First-principles data

With DFT (r2SCAN), we obtain for Cs3SrAs2O6 (space group P-3m1) an enthalpy of formation of -1.92 eV atom⁻¹.
Calculations on Hf2BiN (space group P6_3/mmc) with MS1 yield an enthalpy of formation of -0.84 eV atom⁻¹.
Calculations on RbCeVO5 (space group C2/c) with DFT (r2SCAN) yield an enthalpy of formation of -2.93 eV atom⁻¹.
With DFT (r2SCAN), we obtain for YTaNbIr2 (space group I-4m2) an enthalpy of formation of -0.68 eV atom⁻¹.